Within r²SCAN, of the electrons alone, at long wavelengths, Sc2GaAlO6 (P21/c) is found to have a birefringence of 0.055 and a refractive index of 2.071.

P63/mmc WSe2(0001) on Fm-3m NaF(100) was studied in r²SCAN+rVV10 with HSE06 band edges, where its valence offset (film less substrate) equals 3.49 eV and its conduction offset (film less substrate) equals -3.93 eV.